Calculated properties

crystal & space group & functional & volume of the conventional unit cell (12 atoms) [Å³] \\
\hline
MgCd$_2$S$_2$Se & #1 & r2SCAN meta-GGA & 244.4 \\